Simulation summary

## amorphous Si0.64Mg0.26Sc0.1OxNy (N/(N+O) = 0.14)
r²SCAN results
remark: a learned potential made the glass
formation energy per atom: -2.684 eV/atom

## amorphous As41Ge10Se49
r2SCAN+D3 results
remark: a learned potential made the glass
formation energy per atom: -0.047 eV/atom

## amorphous Ge15Si14Sb9Se37.8S24.2
r2SCAN+D3 results
remark: a learned potential made the glass
formation energy per atom: -0.336 eV/atom

## amorphous Ge13Se77Si10
r2SCAN+D3 results
remark: a learned potential made the glass
formation energy per atom: -0.173 eV/atom

## amorphous Si0.57Ta0.33Al0.1OxNy (N/(N+O) = 0.17)
r²SCAN results
remark: a learned potential made the glass
formation energy per atom: -2.552 eV/atom

## amorphous Si90Sc10 oxynitride with 37% N
r²SCAN results
remark: a learned potential made the glass
formation energy per atom: -2.180 eV/atom

## amorphous Si0.62Y0.38OxNy (N/(N+O) = 0.05)
r²SCAN results
remark: a learned potential made the glass
formation energy per atom: -3.137 eV/atom

## amorphous Si0.67Sr0.16Ta0.1Ti0.07OxNy (N/(N+O) = 0.23)
r²SCAN results
remark: a learned potential made the glass
formation energy per atom: -2.531 eV/atom

## amorphous SiO2-MgO-Sc2O3 (27.6 mol% MgO and 10.5 mol% Sc2O3, balance SiO2)
r²SCAN results
remark: a learned potential made the glass
formation energy per atom: -3.064 eV/atom

## amorphous Mg50Si50 oxynitride with 36% N
r²SCAN results
remark: a learned potential made the glass
formation energy per atom: -2.225 eV/atom

## amorphous Si0.67Y0.12Al0.11La0.1OxNy (N/(N+O) = 0.11)
r²SCAN results
remark: a learned potential made the glass
formation energy per atom: -2.879 eV/atom

## amorphous Si0.59Y0.41OxNy (N/(N+O) = 0.23)
r²SCAN results
remark: a learned potential made the glass
formation energy per atom: -2.825 eV/atom